We ran r2SCAN on the (0001) surface of KNaTeO3 (space group P-3) (remark: may be polar) and found that its surface energy is 0.6 J/m².
When In3AlO6 (space group Ia-3) is calculated with HSE06, the computed band gap is 3.1 eV.
When La2CuAlS5 (space group Cmc21) is calculated with r2SCAN+SOC, the undoped carriers of each sign (900 K) is 3.1e+16 per cm³.
We ran r2SCAN+rVV10 on VTc2O9 (space group Cmc21) and found that its energy above hull is 8 meV/atom, its cohesive energy is 5.39 eV/atom and its density is 3.69 g/cm³.
We ran r2SCAN on LiGdCu2P2 (space group P-3m1) and found that its states at the Fermi level is 0.047 per eV per atom.
We ran r2SCAN+rVV10 on CrPSe3 (space group C2/m) (remark: the magnetic order is undecided) and found that its net magnetic moment is 0.6 μB per atom.
We ran LDA on Ti3MnFe2 (space group P4/mmm) and found that its density of states within about 0.2 eV of the Fermi level is 0.759 states/eV per atom and its largest spin moment on one atom is 0.069 μB.
When ScTiNi (space group P-62m) is calculated with PET-OMat-S (machine-learned potential), the lowest optical phonon at the zone centre (negative if imaginary) is 97.80 cm⁻¹.